Simulation summary

crystal & space group & theory & remark & result \\
\hline
KNaCa2Cl6 & R3 & hybrid DFT (HSE06) & - & theoretical min. direct gap 6.88 eV; theoretical SOC-corrected band gap 6.85 eV \\
CsRbSiO3 & C2/m & hybrid DFT (HSE06) & - & theoretical min. direct gap 5.72 eV; theoretical SOC-corrected band gap 5.58 eV \\
ferrous selenate (FeSeO$_{4}$) & Pmn2$_{1}$, orthorhombic & r2SCAN+U & - & theoretical min. direct gap 2.09 eV \\
strontium orthoborate (Sr$_{3}$(BO$_{3}$)$_{2}$) & R-3c, rhombohedral & hybrid DFT (HSE06) & - & theoretical min. direct gap 6.32 eV; theoretical SOC-corrected band gap 6.29 eV \\
barium tin oxide Ba$_{3}$SnO & P6$_{3}$/mmc, hexagonal & r2SCAN+rVV10 & - & theoretical min. direct gap 0.32 eV \\
lithium lead titanium oxide Li$_{4}$PbTiO$_{6}$ & C2, monoclinic & DFT (r2SCAN) & - & theoretical min. direct gap 2.91 eV; theoretical SOC-corrected band gap 2.75 eV \\
potassium sodium beryllium phosphide K$_{2}$Na$_{2}$BeP$_{2}$ & R-3m, rhombohedral & hybrid DFT (HSE06) & - & theoretical min. direct gap 1.61 eV \\
double perovskite Sr$_{2}$YIrO$_{6}$ & P2$_{1}$/c, monoclinic & hybrid DFT (HSE06) & - & theoretical min. direct gap 1.22 eV \\
RbNa2B6O10Cl & P212121 & DFT (r2SCAN) & - & theoretical min. direct gap 5.83 eV \\
magnesium indium tin arsenide MgIn$_{2}$SnAs$_{4}$ & I-42m, tetragonal & GW (G0W0@r2SCAN) & - & theoretical min. direct gap 1.01 eV; renormalisation factor Z at the valence-band maximum 0.74; quasi-particle pole strength at the conduction band bottom 0.77; theoretical SOC-corrected band gap 0.91 eV; theoretical smallest same-k valence-to-conduction gap with SOC 0.91 eV \\
strontium copper scandium selenide SrCuScSe$_{3}$ & Pnma, orthorhombic & DFT (r2SCAN) & - & theoretical min. direct gap 0.82 eV \\
Cs3 Er1 Pm2 Te6 & C2/m, monoclinic & hybrid DFT (HSE06) & 4f levels left out & theoretical min. direct gap 2.47 eV; theoretical SOC-corrected band gap 1.59 eV; theoretical smallest same-k valence-to-conduction gap with SOC 2.35 eV \\